Calculations on MnGeTe3 (space group R-3) with DFT (r2SCAN) yield a net moment per formula unit of 4.0 μB.
With DFT (r2SCAN), we obtain for Na4CdOF4 (space group No. 139) a net moment per formula unit of 0.00 μB.
With PBEsol+SOC, we obtain for IrCo5 intermetallic (space group No. 189) a net moment per formula unit of 8.21 μB.
Calculations on Rb2CdCoF6 (rubidium cadmium cobalt fluoride) (space group No. 65) with PBE+U (remark: another spin order may be lower) yield a net moment per formula unit of 3.0 μB.
With r2SCAN+rVV10, we obtain for RbKMoO4 (rubidium potassium molybdenum oxide) (space group No. 12) a net moment per formula unit of 0.00 μB.
Calculations on NiBe3P2 (space group Pn-3m) with DFT (r2SCAN) yield a net moment per formula unit of 0.00 μB.
With DFT (r2SCAN), we obtain for CaBeAl3 (space group I4mm) a net moment per formula unit of 0.00 μB.
With DFT (r2SCAN), we obtain for Mn4FeGa (space group C2/m) (remark: doubtful; other calculations of this phase find no net moment) a net moment per formula unit of 0.57 μB.
Calculations on Mn2TiSi (space group Fm-3m) with DFT (r2SCAN) yield a net moment per formula unit of 2.0 μB.
With WC, we obtain for Pt3Fe2Ni5 intermetallic (space group No. 123) (remark: another spin order may be lower) a net moment per formula unit of 9.41 μB.
With DFT (r2SCAN), we obtain for Co2Cu4AgAl intermetallic (space group No. 25) (remark: another spin order may be lower) a net moment per formula unit of 2.90 μB.
With DFT (r2SCAN), we obtain for Ga3Al2P5 (gallium aluminum phosphide) (space group No. 36) a net moment per formula unit of 0.00 μB.
Calculations on Gd3O4 (space group C2/m) with r2SCAN+rVV10 yield a net moment per formula unit of 0.00 μB.
Calculations on SrHf2S4 (space group P2/m) with DFT (r2SCAN) yield a net moment per formula unit of 0.00 μB.
Calculations on Mg2VI6 (magnesium vanadium iodide) (space group No. 12) with r2SCAN+D3(BJ) yield a net moment per formula unit of 3.00 μB.
With DFT (r2SCAN), we obtain for Ga2Zr5N3 (gallium zirconium nitride) (space group No. 166) a net moment per formula unit of 0.00 μB.